DFT results

MACE-MPA-0 (machine-learned potential) run on Sc4TiN4P (Cm) finished: unit cell volume (Z = 2) = 246.6 Å³
DFT-r2SCAN run on As10Cs6Ni3Ta3Zn4 (P-4m2, no. 115) finished: volume of the conventional unit cell (Z = 1) = 679.9 Å³
DFT-r2SCAN run on LiLa2AuO6 (P21/c) finished: cell volume V (20 atoms) = 250.8 Å³
DFT-r2SCAN run on O6Pa2Sr (Immm, no. 71) finished: unit cell volume = 244.3 Å³, number of formula units Z = 2, volume per atom = 13.57 Å³
SevenNet-0 (machine-learned potential) run on AgBiCd (P63mc, no. 186) finished: cell volume V (6 atoms) = 158.9 Å³
GFN1-xTB (tight binding) run on hcp Cu (P63/mmc) finished: unit cell volume (2 atoms) = 27.98 Å³, volume per atom = 13.99 Å³
DFT-r2SCAN run on ordered Ge0.25Si0.75 (Pmma, no. 51) finished: conventional cell volume = 165.7 Å³, number of atoms in the cell = 8
CHGNet 0.3.0+D3(BJ) (machine-learned potential) run on Al2SSe (R3m, no. 160) finished: cell volume V (hexagonal axes) = 260.4 Å³, number of formula units Z = 3, volume per atom = 21.70 Å³